Calculated properties

With MS2, we obtain for TiCr2NbO8 in C222 (remark: another spin order may be lower) a magnetic moment of 5.00 μB per formula unit.

With WC, we obtain for Mn2Ni2N in Cmmm (remark: another spin order may be lower) a magnetic moment of 6.26 μB per formula unit.